First-principles data

V6AlSb (space group Pm-3) / DFT (r2SCAN) / plasma energy: 2.83 eV / Fermi velocity v_F (rms): 1.98 ×10⁵ m/s / product of resistivity and mean free path: 13.7 ×10⁻¹⁶ Ω m² / transport spin polarization P_t: -30 %
Mo-Ru-Pd compound Mo2RuPd (space group I4/mmm) / DFT (r2SCAN) / plasma energy: 6.95 eV / Fermi velocity v_F (rms): 7.36 ×10⁵ m/s / product of resistivity and mean free path: 7.83 ×10⁻¹⁶ Ω m² / plasma frequency along the direction where it is lowest: 6.08 eV / Drude plasma energy (maximum over directions): 7.35 eV / product of resistivity and electron mean free path along the most favourable axis: 6.94 ×10⁻¹⁶ Ω m²
HfZrCTe (space group R3m) / DFT (r2SCAN) / plasma energy: 2.57 eV / Fermi velocity v_F (rms): 5.18 ×10⁵ m/s / product of resistivity and mean free path: 39.8 ×10⁻¹⁶ Ω m² / plasma frequency along the direction where it is lowest: 2.12 eV / Drude plasma energy (maximum over directions): 2.77 eV / product of resistivity and electron mean free path along the most favourable axis: 34.5 ×10⁻¹⁶ Ω m²
lithium zirconium arsenide (Li2ZrAs2) (space group P-3m1) / DFT (r2SCAN) / plasma energy: 1.03 eV / Fermi velocity v_F (rms): 3.76 ×10⁵ m/s / product of resistivity and mean free path: 198 ×10⁻¹⁶ Ω m² / plasma frequency along the direction where it is lowest: 0.52 eV / Drude plasma energy (maximum over directions): 1.20 eV / product of resistivity and electron mean free path along the most favourable axis: 153 ×10⁻¹⁶ Ω m²
Mo-Cu-Ga compound Mo2CuGa5 (space group Cmmm) / DFT (r2SCAN) / plasma energy: 1.89 eV / Fermi velocity v_F (rms): 4.65 ×10⁵ m/s / product of resistivity and mean free path: 65.2 ×10⁻¹⁶ Ω m² / plasma frequency along the direction where it is lowest: 1.74 eV / Drude plasma energy (maximum over directions): 2.09 eV / product of resistivity and electron mean free path along the most favourable axis: 60.5 ×10⁻¹⁶ Ω m²
BaCaMg2Ni (space group P4/mmm) / DFT (r2SCAN) / plasma energy: 3.14 eV / Fermi velocity v_F (rms): 4.23 ×10⁵ m/s / product of resistivity and mean free path: 23.3 ×10⁻¹⁶ Ω m² / plasma frequency along the direction where it is lowest: 2.97 eV / Drude plasma energy (maximum over directions): 3.45 eV / product of resistivity and electron mean free path along the most favourable axis: 19.7 ×10⁻¹⁶ Ω m²
titanium tin selenide (TiSnSe2) (space group P63/mmc) / DFT (r2SCAN) / plasma energy: 4.04 eV / Fermi velocity v_F (rms): 5.92 ×10⁵ m/s / product of resistivity and mean free path: 22.3 ×10⁻¹⁶ Ω m² / plasma frequency along the direction where it is lowest: 2.06 eV / Drude plasma energy (maximum over directions): 4.72 eV / product of resistivity and electron mean free path along the most favourable axis: 16.7 ×10⁻¹⁶ Ω m²
cesium yttrium cadmium fluoride (Cs2YCd3F12) (space group R-3m) / DFT (r2SCAN) / plasma energy: 1.12 eV / Fermi velocity v_F (rms): 1.90 ×10⁵ m/s / product of resistivity and mean free path: 77.5 ×10⁻¹⁶ Ω m² / plasma frequency along the direction where it is lowest: 0.14 eV / Drude plasma energy (maximum over directions): 1.37 eV / product of resistivity and electron mean free path along the most favourable axis: 52.2 ×10⁻¹⁶ Ω m²
Sc-Ru-Sn compound Sc6Ru5Sn (space group Immm) / DFT (r2SCAN) / plasma energy: 3.75 eV / Fermi velocity v_F (rms): 5.46 ×10⁵ m/s / product of resistivity and mean free path: 20.2 ×10⁻¹⁶ Ω m² / plasma frequency along the direction where it is lowest: 2.77 eV / Drude plasma energy (maximum over directions): 5.00 eV / product of resistivity and electron mean free path along the most favourable axis: 12.2 ×10⁻¹⁶ Ω m²
Ag-Zn-Al compound Ag3Zn2Al (space group P4/mmm) / DFT (r2SCAN) / plasma energy: 8.00 eV / Fermi velocity v_F (rms): 13.7 ×10⁵ m/s / product of resistivity and mean free path: 10.9 ×10⁻¹⁶ Ω m² / plasma frequency along the direction where it is lowest: 7.57 eV / Drude plasma energy (maximum over directions): 8.21 eV / product of resistivity and electron mean free path along the most favourable axis: 10.4 ×10⁻¹⁶ Ω m²
CaMg2Zn (space group Cmcm) / DFT (r2SCAN) / plasma energy: 5.03 eV / Fermi velocity v_F (rms): 6.82 ×10⁵ m/s / product of resistivity and mean free path: 14.5 ×10⁻¹⁶ Ω m² / plasma frequency along the direction where it is lowest: 4.40 eV / Drude plasma energy (maximum over directions): 5.51 eV / product of resistivity and electron mean free path along the most favourable axis: 12.7 ×10⁻¹⁶ Ω m²
HfZr2Ni3PdAs4 (space group Pm) / DFT (r2SCAN) / plasma energy: 1.01 eV / Fermi velocity v_F (rms): 2.36 ×10⁵ m/s / product of resistivity and mean free path: 122 ×10⁻¹⁶ Ω m² / plasma frequency along the direction where it is lowest: 0.80 eV / Drude plasma energy (maximum over directions): 1.19 eV / product of resistivity and electron mean free path along the most favourable axis: 89.5 ×10⁻¹⁶ Ω m²
calcium silver silicide (Ca2AgSi2) (space group C2/m) / DFT (r2SCAN) / plasma energy: 3.15 eV / Fermi velocity v_F (rms): 5.20 ×10⁵ m/s / product of resistivity and mean free path: 26.6 ×10⁻¹⁶ Ω m² / plasma frequency along the direction where it is lowest: 2.20 eV / Drude plasma energy (maximum over directions): 3.83 eV / product of resistivity and electron mean free path along the most favourable axis: 19.2 ×10⁻¹⁶ Ω m²
Mg-Ga compound MgGa2 (space group P6/mmm) / DFT (r2SCAN) / plasma energy: 9.71 eV / Fermi velocity v_F (rms): 14.8 ×10⁵ m/s / product of resistivity and mean free path: 7.98 ×10⁻¹⁶ Ω m² / plasma frequency along the direction where it is lowest: 9.59 eV / Drude plasma energy (maximum over directions): 9.94 eV / product of resistivity and electron mean free path along the most favourable axis: 7.63 ×10⁻¹⁶ Ω m²
ScHf2Al9 (space group P4/mmm) / DFT (r2SCAN) / plasma energy: 6.04 eV / Fermi velocity v_F (rms): 8.52 ×10⁵ m/s / product of resistivity and mean free path: 12.5 ×10⁻¹⁶ Ω m² / plasma frequency along the direction where it is lowest: 5.96 eV / Drude plasma energy (maximum over directions): 6.08 eV / product of resistivity and electron mean free path along the most favourable axis: 12.0 ×10⁻¹⁶ Ω m²
zirconium nickel carbide (Zr6NiC4) (space group Cmcm) / DFT (r2SCAN) / plasma energy: 2.74 eV / Fermi velocity v_F (rms): 3.80 ×10⁵ m/s / product of resistivity and mean free path: 26.7 ×10⁻¹⁶ Ω m² / plasma frequency along the direction where it is lowest: 1.70 eV / Drude plasma energy (maximum over directions): 3.56 eV / product of resistivity and electron mean free path along the most favourable axis: 16.0 ×10⁻¹⁶ Ω m²
Mg3Ga2Al3 (space group P63/mmc) / DFT (r2SCAN) / plasma energy: 4.59 eV / Fermi velocity v_F (rms): 8.11 ×10⁵ m/s / product of resistivity and mean free path: 19.9 ×10⁻¹⁶ Ω m² / plasma frequency along the direction where it is lowest: 4.10 eV / Drude plasma energy (maximum over directions): 4.81 eV / product of resistivity and electron mean free path along the most favourable axis: 18.4 ×10⁻¹⁶ Ω m²
Pd7In5 (space group C2/m) / DFT (r2SCAN) / plasma energy: 5.84 eV / Fermi velocity v_F (rms): 8.26 ×10⁵ m/s / product of resistivity and mean free path: 12.5 ×10⁻¹⁶ Ω m² / plasma frequency along the direction where it is lowest: 4.95 eV / Drude plasma energy (maximum over directions): 6.72 eV / product of resistivity and electron mean free path along the most favourable axis: 10.0 ×10⁻¹⁶ Ω m²
Ti-Mo compound Ti4Mo (space group I4/m) / DFT (r2SCAN) / plasma energy: 3.18 eV / Fermi velocity v_F (rms): 2.17 ×10⁵ m/s / product of resistivity and mean free path: 11.5 ×10⁻¹⁶ Ω m² / plasma frequency along the direction where it is lowest: 2.97 eV / Drude plasma energy (maximum over directions): 3.57 eV / product of resistivity and electron mean free path along the most favourable axis: 9.02 ×10⁻¹⁶ Ω m²
Hf4NiGe4 (space group C2/m) / DFT (r2SCAN) / plasma energy: 3.12 eV / Fermi velocity v_F (rms): 3.60 ×10⁵ m/s / product of resistivity and mean free path: 19.9 ×10⁻¹⁶ Ω m² / plasma frequency along the direction where it is lowest: 3.01 eV / Drude plasma energy (maximum over directions): 3.30 eV / product of resistivity and electron mean free path along the most favourable axis: 17.3 ×10⁻¹⁶ Ω m²
Zn-In-Ga compound Zn2InGa9 (space group I41/amd) / DFT (r2SCAN) / plasma energy: 5.69 eV / Fermi velocity v_F (rms): 8.48 ×10⁵ m/s / product of resistivity and mean free path: 13.9 ×10⁻¹⁶ Ω m² / plasma frequency along the direction where it is lowest: 5.50 eV / Drude plasma energy (maximum over directions): 6.05 eV / product of resistivity and electron mean free path along the most favourable axis: 12.7 ×10⁻¹⁶ Ω m²
Ba-Au-Zn compound BaAuZn3 (space group I4mm) / DFT (r2SCAN) / plasma energy: 4.50 eV / Fermi velocity v_F (rms): 5.89 ×10⁵ m/s / product of resistivity and mean free path: 15.8 ×10⁻¹⁶ Ω m² / plasma frequency along the direction where it is lowest: 3.73 eV / Drude plasma energy (maximum over directions): 4.84 eV / product of resistivity and electron mean free path along the most favourable axis: 13.4 ×10⁻¹⁶ Ω m²
Mg-Au-Ga compound Mg2AuGa3 (space group Pmm2) / DFT (r2SCAN) / plasma energy: 7.26 eV / Fermi velocity v_F (rms): 11.8 ×10⁵ m/s / product of resistivity and mean free path: 11.6 ×10⁻¹⁶ Ω m² / plasma frequency along the direction where it is lowest: 5.25 eV / Drude plasma energy (maximum over directions): 9.33 eV / product of resistivity and electron mean free path along the most favourable axis: 7.69 ×10⁻¹⁶ Ω m²
calcium platinum germanide (Ca3PtGe3) (space group C2/m) / DFT (r2SCAN) / plasma energy: 3.01 eV / Fermi velocity v_F (rms): 5.44 ×10⁵ m/s / product of resistivity and mean free path: 30.9 ×10⁻¹⁶ Ω m² / plasma frequency along the direction where it is lowest: 1.97 eV / Drude plasma energy (maximum over directions): 4.20 eV / product of resistivity and electron mean free path along the most favourable axis: 17.1 ×10⁻¹⁶ Ω m²
La2Ag5Cl12 (space group P-1) / r2SCAN+rVV10 / plasma energy: 0.91 eV / Fermi velocity v_F (rms): 1.87 ×10⁵ m/s / product of resistivity and mean free path: 114 ×10⁻¹⁶ Ω m² / plasma frequency along the direction where it is lowest: 0.21 eV / Drude plasma energy (maximum over directions): 1.52 eV / product of resistivity and electron mean free path along the most favourable axis: 40.9 ×10⁻¹⁶ Ω m²
GdAuZn2 (space group Cmcm) / DFT (r2SCAN) / plasma energy: 4.27 eV / Fermi velocity v_F (rms): 4.58 ×10⁵ m/s / product of resistivity and mean free path: 13.7 ×10⁻¹⁶ Ω m² / plasma frequency along the direction where it is lowest: 4.04 eV / Drude plasma energy (maximum over directions): 4.40 eV / product of resistivity and electron mean free path along the most favourable axis: 13.1 ×10⁻¹⁶ Ω m²
Ba-Mg-In compound Ba2Mg3In5 (space group P-4m2) / DFT (r2SCAN) / plasma energy: 4.12 eV / Fermi velocity v_F (rms): 6.84 ×10⁵ m/s / product of resistivity and mean free path: 21.4 ×10⁻¹⁶ Ω m² / plasma frequency along the direction where it is lowest: 2.78 eV / Drude plasma energy (maximum over directions): 4.65 eV / product of resistivity and electron mean free path along the most favourable axis: 17.1 ×10⁻¹⁶ Ω m²
Y4RhIn (space group C2/c) / DFT (r2SCAN) / plasma energy: 1.98 eV / Fermi velocity v_F (rms): 2.35 ×10⁵ m/s / product of resistivity and mean free path: 31.6 ×10⁻¹⁶ Ω m² / plasma frequency along the direction where it is lowest: 1.80 eV / Drude plasma energy (maximum over directions): 2.27 eV / product of resistivity and electron mean free path along the most favourable axis: 24.5 ×10⁻¹⁶ Ω m²
Y-Rh-Ag compound Y3RhAg (space group C2/m) / DFT (r2SCAN) / plasma energy: 2.51 eV / Fermi velocity v_F (rms): 2.76 ×10⁵ m/s / product of resistivity and mean free path: 23.0 ×10⁻¹⁶ Ω m² / plasma frequency along the direction where it is lowest: 2.26 eV / Drude plasma energy (maximum over directions): 2.63 eV / product of resistivity and electron mean free path along the most favourable axis: 21.0 ×10⁻¹⁶ Ω m²
La5NiGe2 (space group Pbam) / DFT (r2SCAN) / plasma energy: 1.75 eV / Fermi velocity v_F (rms): 2.62 ×10⁵ m/s / product of resistivity and mean free path: 44.3 ×10⁻¹⁶ Ω m² / plasma frequency along the direction where it is lowest: 1.07 eV / Drude plasma energy (maximum over directions): 2.62 eV / product of resistivity and electron mean free path along the most favourable axis: 21.2 ×10⁻¹⁶ Ω m²
yttrium iridium carbide (Y3IrC4) (space group Immm) / DFT (r2SCAN) / plasma energy: 3.49 eV / Fermi velocity v_F (rms): 4.44 ×10⁵ m/s / product of resistivity and mean free path: 18.8 ×10⁻¹⁶ Ω m² / plasma frequency along the direction where it is lowest: 2.02 eV / Drude plasma energy (maximum over directions): 4.46 eV / product of resistivity and electron mean free path along the most favourable axis: 10.9 ×10⁻¹⁶ Ω m²
Mg-Ru-Ga compound Mg2RuGa3 (space group P63/mmc) / DFT (r2SCAN) / plasma energy: 4.22 eV / Fermi velocity v_F (rms): 4.87 ×10⁵ m/s / product of resistivity and mean free path: 14.9 ×10⁻¹⁶ Ω m² / plasma frequency along the direction where it is lowest: 3.63 eV / Drude plasma energy (maximum over directions): 5.22 eV / product of resistivity and electron mean free path along the most favourable axis: 10.3 ×10⁻¹⁶ Ω m²